Calculated properties

| Crystal | Symmetry | Case | Method | Remark | Result | measured |
|---|---|---|---|---|---|---|
| Pd7InSn2 | I4/mmm | - | r2SCAN | - | density of states at the Fermi energy 0.35 per eV per atom | - |
| Pt3Te4 in contact with ZnO (000-1) | - | - | r2SCAN | - | interfacial energy 1.28 J/m² | - |
| Mg3MoO6 | R3 | - | r2SCAN | - | maximum Pockels coefficient r_max 6.38 pm/V; largest EO figure of merit n³r 54.7 pm/V; maximum n³r/ε with ε along the applied field 2.87 pm/V | - |
| Sb4S5 | P21 | - | vdW-DF-C09 | doubtful | average electron effective mass 1.21 m_0 | - |
| Ta2Cr4Zn3N3 | C2/c | - | r2SCAN | - | 5d orbital population per Ta atom (occupied states) 3.9; normalized first moment of the occupied Ta 5d projected density of states about EF -3.10 eV; 3d orbital population per Cr atom (occupied states) 4.9; normalized first moment of the occupied Cr 3d projected density of states about EF -2.92 eV; 3d orbital population per Zn atom (occupied states) 9.9; normalized first moment of the occupied Zn 3d projected density of states about EF -7.72 eV | - |
| ZnO (zinc oxide) | - | substitutional lithium on the zinc site next to a vacant zinc site | PBE0 | - | (3-/2-) CTL above the VBM 2.39 eV | - |
| K2ZnP2O7 (potassium zinc pyrophosphate) | P42/mnm | - | r2SCAN | - | average on-site force constant of K 48 N/m; average on-site force constant of Zn 184 N/m; average on-site force constant of P 1012 N/m; average on-site force constant of O 350 N/m | - |
| SnO2 (tin dioxide) | P42/mnm | diffusion of tin-site silicon via tin vacancies, rutile, -4 charge state | r2SCAN | - | migration barrier along [0 0 1] 2.14 eV; energy of the highest-lying transition state in which the impurity atom moves 2.13 eV; upper bound for the barrier height of long-range 3-D migration 2.54 eV | - |
| YHBr2 | P63/mmc | - | PET-MAD-S 1.6+D3(BJ) (machine-learned potential) | without LO-TO splitting | top zone-centre optical mode 1162 cm^-1 | - |
| Y4AlSbS9 | Aea2 | - | r2SCAN | - | 4d orbital population per Y atom (occupied states) 1.7; 3p orbital population per Al atom (occupied states) 1.6; 5s orbital population per Sb atom (occupied states) 1.8; centroid of the occupied Sb 5s PDOS (E_VBM = 0) -7.93 eV; 5p orbital population per Sb atom (occupied states) 2.4; 3p orbital population per S atom (occupied states) 4.7 | - |
| Y3Mg3CuAg2 | P-62m | - | r2SCAN | - | resistivity–mean free path product along the worst axis 22.8 ×10⁻¹⁶ Ω m² | - |
| Pd2Sn4Sb | R-3m | substitutional copper on the palladium site, 1 of 8 replaced | r2SCAN | - | density of electronic states g(E) within roughly 0.4 eV on either side of the Fermi level 0.435 states/eV per atom | - |
| ZrCo2Si2 | I4/mmm | - | r2SCAN | - | total e–ph coupling constant 0.21; Σλ_ν/λ for the three lowest phonon branches (ν = 1–3) 36 %; superconducting critical temperature Tc 0.00 K; superconducting Tc from anisotropic theory 0.00 K; electronic specific heat coefficient γ including electron-phonon enhancement 5.9 mJ/(K² mol of formula units); density of states at the Fermi level for both spins 0.41 per eV per atom | - |
| Hf2CuAs | P21/m | - | r2SCAN | - | unscreened plasma frequency 3.98 eV; Fermi-surface rms average of vF 4.54 ×10⁵ m/s; resistivity–mean free path product (ρλ) 14.5 ×10⁻¹⁶ Ω m²; minimum plasma energy ħω_p 2.61 eV; plasma frequency along the direction where it is highest 5.51 eV; best-axis ρλ 7.44 ×10⁻¹⁶ Ω m² | - |
| (010)-oriented alpha-bismuth oxide surface | P21/c | top layer O, then Bi | r2SCAN | - | outward shift δz of outer O atoms with respect to mid-slab -0.06 angstrom | - |
| TaMn2Pt8 | C2/m | - | r2SCAN | - | EFG Vzz (Ta) 4.54 ×10²¹ V/m²; Ta-site field-gradient asymmetry parameter 0.51; Ta quadrupolar coupling magnitude 348 MHz; highest Ta NQR frequency 72.6 MHz; EFG Vzz (Mn) -1.30 ×10²¹ V/m²; Mn-site field-gradient asymmetry parameter 0.75 | - |
| crystalline TiZrN2 on amorphous Al2O3 | - | - | r2SCAN with HSE06 band edges | a learned potential made the glass; doubtful | Schottky barrier height for holes 5.114 eV | - |
| TiO2 (101) [I41/amd]/trigonal GeO2 (10-10) interface | - | - | r2SCAN+rVV10 | - | shortest film–substrate distance 1.76 angstrom | - |
| Sr3Au2 | R-3 | - | r2SCAN | - | average energy of a set of vacancies 0.45 eV | - |
| CsPbCoCl5 | C2/c | - | r2SCAN+U+rVV10 | - | net spin moment 0.00 μ_B/atom | - |
| NbTeBr3 | P2/c | - | r2SCAN+rVV10 | - | nearest-neighbour bond length d(Nb–Br) 2.55 angstrom; shortest Te–Te distance 2.69 angstrom | - |
| GaAl4Sb5 | I-4m2 | - | DSH | - | calculated Eg (direct) 1.603 eV | Al0.8Ga0.2Sb (alloy, F-43m): band gap 1.49 eV (300 K, cast ingot, p-type 8.6e17 to 2.8e18 cm-3, optical) |
| ThIrSi3 | I4mm | - | r2SCAN | - | density of states at the Fermi level with spin-orbit coupling 0.34 per eV per atom | - |
| Sr2Pt6GeSi | C2/m | - | r2SCAN | - | small-sphere absorption in water over the 400–700 nm range 16 μm²/μm³; small-sphere absorption in water over the 700–1350 nm range 5.9 μm²/μm³ | - |
| amorphous 55.1SnO2-25.4In2O3-19.6Ga2O3 (mol%) | - | - | r2SCAN+rVV10 | a learned potential made the glass | density ρ 6.45 g/cm^3 | - |
| Ge5Te6 | R-3m | - | Eliashberg theory (on r2SCAN's linear response, with PBEsol's spin-orbit correction) | - | electronic heat capacity coefficient calculated with r2SCAN, after any correction for spin-orbit interaction 30.87 mJ/(mol K²); anisotropic Eliashberg Tc (r2SCAN, with any spin-orbit correction) 4.6 K; total EPC strength 0.93; Tc (iso. Eliashberg, r2SCAN, incl. any SOC correction) 4.3 K; r2SCAN pairing gap variation over the Fermi surface, with spin-orbit correction if any 34 %; defect-free London length λL calculated with r2SCAN, including the spin-orbit correction if any 98 nm | - |
| PuGa2 | P6/mmm | - | LDA | doubtful: it relaxed to a cell whose proportions differ from the given one's by over 8% | volume per atom 17.9 Å³ per atom | - |
| SrCoSn2 | Cmcm | - | r2SCAN | - | EFG Vzz (Sr) -4.23 ×10²¹ V/m²; Sr-site field-gradient asymmetry parameter 0.73; Sr quadrupolar coupling magnitude 31.2 MHz; highest Sr NQR frequency 4.97 MHz; EFG Vzz (Co) -4.65 ×10²¹ V/m²; Co-site field-gradient asymmetry parameter 0.16 | - |
| Hg3AsSe4I | P63mc | - | r2SCAN+rVV10 | - | elastic stiffness constant C11 67.9 GPa; elastic stiffness constant C12 28.0 GPa; elastic stiffness constant C13 17.7 GPa; elastic stiffness constant C33 24.6 GPa; elastic stiffness constant C44 11.2 GPa | - |
| Ba3Zn2Ga4 | P-6m2 | - | r2SCAN+rVV10 | - | largest atomic magnetic moment 0.06 Bohr magnetons; μ_0M_s 0.01 T; spin polarization ratio at the Fermi energy (absolute value) 16 %; energy by which FM order is favored over the best competing order 5 meV per magnetic atom | - |
| C3H6N2O2S | P21/c | - | r2SCAN+rVV10 | - | average electron effective mass 2.80 m_0 | - |
| Zn3ScAlO6 | R3m | - | r2SCAN | signs depend on the cell's orientation | electronic part of the linear electro-optic coefficient r13 -0.25 pm/V; electronic part of the linear electro-optic coefficient r51 -0.26 pm/V; electronic part of the linear electro-optic coefficient r22 -0.03 pm/V; electronic part of the linear electro-optic coefficient r33 -0.01 pm/V | - |